Computed values

HgZnTe2 (space group I-42d) / perturbation theory for the dielectric response (r²SCAN) / electronic permittivity behind the polarons: 10.34